First-principles data

Crystal, Space group, Functional, Average interband ε₂ between 800 and 2500 nm
Cu10Si3, "P6_3/m, no. 176", DFT (r2SCAN), 21
AlY2Zn16, "R3m, no. 160", DFT (r2SCAN), 45
CrMoV2, "R-3m, no. 166", DFT (r2SCAN), 50
Mg15Al, P-6m2, DFT (r2SCAN), 79
GaIrMn2, "P4/mmm, no. 123", DFT (r2SCAN), 28